DFT results

## rhombohedral CaTaN₂ in R3̄m
PBEsol, quasi-harmonic to first order, at constant pressure results
isobaric heat capacity C_p at 300 K (PBEsol): 81.2 J/(mol K)

## monoclinic ordered CdSe₀.₇₅S₀.₂₅ in Cm
PET-OMAD-S (machine-learned potential) results
mean linear thermal expansivity at 300 K: 3.223 ppm/°C
Grüneisen γ(300 K): 0.352
isobaric heat capacity C_p at T = 300 K: 47.78 J/(mol K)
third-law entropy at 298.15 K: 83.70 J/(mol K)